First-principles data

Cu2Ga2Al in Pmmn, #59 was studied in r2SCAN meta-GGA, where its absorptive part of the interband relative permittivity at 3 eV equals 17 and its absorptive part of the interband relative permittivity at 5 eV equals 5.7. Within r2SCAN meta-GGA, PdGa6 in Cmcm, #63 is found to have an absorptive part of the interband relative permittivity at 3 eV of 13 and an absorptive part of the interband relative permittivity at 5 eV of 5.4. Ca2Pd3PtSi4 in P-4m2, #115 was studied in r2SCAN meta-GGA, where its absorptive part of the interband relative permittivity at 3 eV equals 5.5 and its absorptive part of the interband relative permittivity at 5 eV equals 6.1. Within r2SCAN meta-GGA, MnCuAuZn in F-43m, #216 is found to have an absorptive part of the interband relative permittivity at 0.5 eV of 58, an absorptive part of the interband relative permittivity at 0.75 eV of 16, an absorptive part of the interband relative permittivity at 1 eV of 13, an absorptive part of the interband relative permittivity at 1.25 eV of 23, an absorptive part of the interband relative permittivity at 1.5 eV of 8.9 and an absorptive part of the interband relative permittivity at 2 eV of 4.3. Within r2SCAN meta-GGA, Sr6PdPt2 in P-31m, #162 is found to have an absorptive part of the interband relative permittivity at 0.5 eV of 29, an absorptive part of the interband relative permittivity at 0.75 eV of 28, an absorptive part of the interband relative permittivity at 1 eV of 28, an absorptive part of the interband relative permittivity at 1.25 eV of 21, an absorptive part of the interband relative permittivity at 1.5 eV of 16 and an absorptive part of the interband relative permittivity at 2 eV of 8.0. SrCu2OSe in Cmcm was studied in r2SCAN meta-GGA, where its absorptive part of the interband relative permittivity at 0.5 eV equals 3.7, its absorptive part of the interband relative permittivity at 0.75 eV equals 3.6, its absorptive part of the interband relative permittivity at 1 eV equals 3.7, its absorptive part of the interband relative permittivity at 1.25 eV equals 3.3, its absorptive part of the interband relative permittivity at 1.5 eV equals 2.9 and its absorptive part of the interband relative permittivity at 2 eV equals 4.2. Within r2SCAN meta-GGA, Gd3NiSi2 in Pnma is found to have an absorptive part of the interband relative permittivity at 3 eV of 11 and an absorptive part of the interband relative permittivity at 5 eV of 7.9. Within r2SCAN meta-GGA, Sc2Rh4GeSi in Amm2, #38 is found to have an absorptive part of the interband relative permittivity at 3 eV of 13 and an absorptive part of the interband relative permittivity at 5 eV of 12. Within r2SCAN meta-GGA, Sr3Pd2Ge4 in C2/m is found to have an absorptive part of the interband relative permittivity at 3 eV of 10 and an absorptive part of the interband relative permittivity at 5 eV of 5.2. HoIn in Pm-3m was studied in r2SCAN meta-GGA, where its absorptive part of the interband relative permittivity at 0.5 eV equals 7.3, its absorptive part of the interband relative permittivity at 0.75 eV equals 15, its absorptive part of the interband relative permittivity at 1 eV equals 33, its absorptive part of the interband relative permittivity at 1.25 eV equals 45, its absorptive part of the interband relative permittivity at 1.5 eV equals 36 and its absorptive part of the interband relative permittivity at 2 eV equals 26. Ir8PdZnB6 in Pmmm, #47 was studied in r2SCAN meta-GGA, where its absorptive part of the interband relative permittivity at 0.5 eV equals 51, its absorptive part of the interband relative permittivity at 0.75 eV equals 35, its absorptive part of the interband relative permittivity at 1 eV equals 24, its absorptive part of the interband relative permittivity at 1.25 eV equals 20, its absorptive part of the interband relative permittivity at 1.5 eV equals 16 and its absorptive part of the interband relative permittivity at 2 eV equals 15. CaLaCuGa in F-43m, #216 was studied in r2SCAN meta-GGA, where its absorptive part of the interband relative permittivity at 3 eV equals 6.2 and its absorptive part of the interband relative permittivity at 5 eV equals 5.1. Ag2Au6Sb in C2/m, #12 was studied in r2SCAN meta-GGA, where its absorptive part of the interband relative permittivity at 0.5 eV equals 108, its absorptive part of the interband relative permittivity at 0.75 eV equals 59, its absorptive part of the interband relative permittivity at 1 eV equals 44, its absorptive part of the interband relative permittivity at 1.25 eV equals 34, its absorptive part of the interband relative permittivity at 1.5 eV equals 27 and its absorptive part of the interband relative permittivity at 2 eV equals 14. Within r2SCAN meta-GGA, CaAg2SnSe4 in Imma, #74 is found to have an absorptive part of the interband relative permittivity at 0.5 eV of 14, an absorptive part of the interband relative permittivity at 0.75 eV of 7.9, an absorptive part of the interband relative permittivity at 1 eV of 5.0, an absorptive part of the interband relative permittivity at 1.25 eV of 4.5, an absorptive part of the interband relative permittivity at 1.5 eV of 3.8 and an absorptive part of the interband relative permittivity at 2 eV of 5.9. Within r2SCAN meta-GGA, Sm2Ir3Ge5 in Ibam, #72 is found to have an absorptive part of the interband relative permittivity at 3 eV of 14 and an absorptive part of the interband relative permittivity at 5 eV of 11. Within r2SCAN meta-GGA, Y3Mg3Ir2Ag in P-62m, #189 is found to have an absorptive part of the interband relative permittivity at 0.5 eV of 84, an absorptive part of the interband relative permittivity at 0.75 eV of 56, an absorptive part of the interband relative permittivity at 1 eV of 43, an absorptive part of the interband relative permittivity at 1.25 eV of 32, an absorptive part of the interband relative permittivity at 1.5 eV of 21 and an absorptive part of the interband relative permittivity at 2 eV of 18. LaRh2P in Cmcm, #63 was studied in r2SCAN meta-GGA, where its absorptive part of the interband relative permittivity at 3 eV equals 15 and its absorptive part of the interband relative permittivity at 5 eV equals 7.9. Within r2SCAN meta-GGA, MgGa3Al2 in Cmmm, #65 is found to have an absorptive part of the interband relative permittivity at 3 eV of 7.0 and an absorptive part of the interband relative permittivity at 5 eV of 1.3. Within r2SCAN meta-GGA, Sm3Ni6Ga2 in Im-3m is found to have an absorptive part of the interband relative permittivity at 3 eV of 11 and an absorptive part of the interband relative permittivity at 5 eV of 7.0. LaCu3Ni4O12 in Im-3 was studied in r2SCAN+U, where its absorptive part of the interband relative permittivity at 0.5 eV equals 24, its absorptive part of the interband relative permittivity at 0.75 eV equals 15, its absorptive part of the interband relative permittivity at 1 eV equals 14, its absorptive part of the interband relative permittivity at 1.25 eV equals 11, its absorptive part of the interband relative permittivity at 1.5 eV equals 9.0 and its absorptive part of the interband relative permittivity at 2 eV equals 7.5. Within r2SCAN meta-GGA, LiCaGe in Pnma, #62 is found to have an absorptive part of the interband relative permittivity at 0.5 eV of 39, an absorptive part of the interband relative permittivity at 0.75 eV of 28, an absorptive part of the interband relative permittivity at 1 eV of 20, an absorptive part of the interband relative permittivity at 1.25 eV of 16, an absorptive part of the interband relative permittivity at 1.5 eV of 9.8 and an absorptive part of the interband relative permittivity at 2 eV of 5.3. Within r2SCAN meta-GGA, HfNb2C3 in Immm is found to have an absorptive part of the interband relative permittivity at 0.5 eV of 28, an absorptive part of the interband relative permittivity at 0.75 eV of 34, an absorptive part of the interband relative permittivity at 1 eV of 19, an absorptive part of the interband relative permittivity at 1.25 eV of 13, an absorptive part of the interband relative permittivity at 1.5 eV of 9.4 and an absorptive part of the interband relative permittivity at 2 eV of 7.3. Ba3Ga3Ge2 in Cmcm, #63 was studied in r2SCAN meta-GGA, where its absorptive part of the interband relative permittivity at 0.5 eV equals 16, its absorptive part of the interband relative permittivity at 0.75 eV equals 20, its absorptive part of the interband relative permittivity at 1 eV equals 23, its absorptive part of the interband relative permittivity at 1.25 eV equals 17, its absorptive part of the interband relative permittivity at 1.5 eV equals 17 and its absorptive part of the interband relative permittivity at 2 eV equals 15. WNi2 in Immm was studied in r2SCAN meta-GGA, where its absorptive part of the interband relative permittivity at 0.5 eV equals 31, its absorptive part of the interband relative permittivity at 0.75 eV equals 26, its absorptive part of the interband relative permittivity at 1 eV equals 30, its absorptive part of the interband relative permittivity at 1.25 eV equals 38, its absorptive part of the interband relative permittivity at 1.5 eV equals 36 and its absorptive part of the interband relative permittivity at 2 eV equals 30. HfZrBi4 in P2/m, #10 was studied in r2SCAN+rVV10, where its absorptive part of the interband relative permittivity at 0.5 eV equals 13, its absorptive part of the interband relative permittivity at 0.75 eV equals 26, its absorptive part of the interband relative permittivity at 1 eV equals 20, its absorptive part of the interband relative permittivity at 1.25 eV equals 13, its absorptive part of the interband relative permittivity at 1.5 eV equals 20 and its absorptive part of the interband relative permittivity at 2 eV equals 30. Nb2Pd9Zn in P4/mmm, #123 was studied in r2SCAN meta-GGA, where its absorptive part of the interband relative permittivity at 0.5 eV equals 31, its absorptive part of the interband relative permittivity at 0.75 eV equals 32, its absorptive part of the interband relative permittivity at 1 eV equals 40, its absorptive part of the interband relative permittivity at 1.25 eV equals 49, its absorptive part of the interband relative permittivity at 1.5 eV equals 43 and its absorptive part of the interband relative permittivity at 2 eV equals 43. Sc2ZrNi3 in Cmmm, #65 was studied in r2SCAN meta-GGA, where its absorptive part of the interband relative permittivity at 0.5 eV equals 48, its absorptive part of the interband relative permittivity at 0.75 eV equals 22, its absorptive part of the interband relative permittivity at 1 eV equals 21, its absorptive part of the interband relative permittivity at 1.25 eV equals 14, its absorptive part of the interband relative permittivity at 1.5 eV equals 8.8 and its absorptive part of the interband relative permittivity at 2 eV equals 9.6. Within r2SCAN+rVV10, Y4ScTe5 in I4/m, #87 is found to have an absorptive part of the interband relative permittivity at 3 eV of 3.0 and an absorptive part of the interband relative permittivity at 5 eV of 8.9. tetragonal Ni3P was studied in r2SCAN meta-GGA, where its absorptive part of the interband relative permittivity at 3 eV equals 11 and its absorptive part of the interband relative permittivity at 5 eV equals 7.3. Within r2SCAN meta-GGA, Rh3Zn in Cmmm is found to have an absorptive part of the interband relative permittivity at 3 eV of 12 and an absorptive part of the interband relative permittivity at 5 eV of 6.0. Y3Ni7Al2 in R-3m, #166 was studied in r2SCAN meta-GGA, where its absorptive part of the interband relative permittivity at 3 eV equals 11 and its absorptive part of the interband relative permittivity at 5 eV equals 6.7. Within r2SCAN meta-GGA, Ti2Ir2Cu2GaAl in P-4m2 is found to have an absorptive part of the interband relative permittivity at 0.5 eV of 23, an absorptive part of the interband relative permittivity at 0.75 eV of 11, an absorptive part of the interband relative permittivity at 1 eV of 9.1, an absorptive part of the interband relative permittivity at 1.25 eV of 8.9, an absorptive part of the interband relative permittivity at 1.5 eV of 17 and an absorptive part of the interband relative permittivity at 2 eV of 23.